Calculated properties

| Compound | Space group | Functional | Formation energy [eV/atom] | lab value |
|---|---|---|---|---|
| ZrTiIr | Imma, orthorhombic | r2SCAN meta-GGA | -0.84 | - |
| Sr2PuRuO6 | P21/c | r2SCAN+U | -2.75 | - |
| Gd2H4S | R-3m | r2SCAN meta-GGA | -1.15 | - |
| Hf3MoRu2 | P4/mmm, tetragonal | RPA@r2SCAN | -0.54 | - |
| TlSrTiCl6 | Cc | r2SCAN+U+rVV10 | -2.04 | - |
| A15 V3Sb | - | r2SCAN meta-GGA | -0.28 | - |
| LiBeH3 | C2, monoclinic | r2SCAN meta-GGA | -0.27 | - |
| LaFe2P2 | I4/mmm, tetragonal | r2SCAN meta-GGA | -0.92 | - |
| La4VOSe6 | P63mc | r2SCAN meta-GGA | -2.36 | - |
| LaSc2Mg9 | R-3m, rhombohedral | r2SCAN meta-GGA | -0.03 | - |
| Sr2InBi5 | Cmmm, orthorhombic | DFT (PBEsol) | -0.47 | - |
| β-BaZn2As2 | I4/mmm, tetragonal | r2SCAN+rVV10 | -0.82 | - |
| ZnN6 | C2, monoclinic | SevenNet-0 (machine-learned potential) | 0.31 | ZnN6 (phase not stated): formation enthalpy 52 kcal/mol (298.15 K) |
| SrHOBr | C2/m | HSE06 hybrid DFT | -2.14 | - |
| Sr2Ni4ZnSb3 | P-4m2, tetragonal | r2SCAN meta-GGA | -0.54 | - |
| K2TlGaO4 | I-4, tetragonal | r2SCAN meta-GGA | -1.56 | - |
| Sc2AuAl2 | P4/mbm, tetragonal | r2SCAN meta-GGA | -0.63 | - |
| Zn2V4O9 | C2/m, monoclinic | r2SCAN+U | -2.22 | - |
| Sc4Zn3AgSn4 | Imm2, orthorhombic | r2SCAN meta-GGA | -0.47 | - |
| DyCrB4 | Pbam, orthorhombic | r2SCAN meta-GGA | -0.72 | - |
| Cs2AgRhCl6 | Fm-3m, cubic | r2SCAN meta-GGA | -1.43 | - |
| LiMgSbO4 | Imma, orthorhombic | r2SCAN meta-GGA | -2.17 | - |
| TiMoMn4 | F-43m, cubic | r2SCAN meta-GGA | 0.03 | - |
| TiNb2Si2 | P4/mbm, tetragonal | r2SCAN-L | -0.73 | - |